Computed values

According to r2SCAN meta-GGA, Ag2 Ga8 Ir1 in C2/m has an avg. Bader charge (Ir) of -1.34 e, an avg. Bader charge (Ag) of -0.25 e and an avg. Bader charge (Ga) of 0.23 e.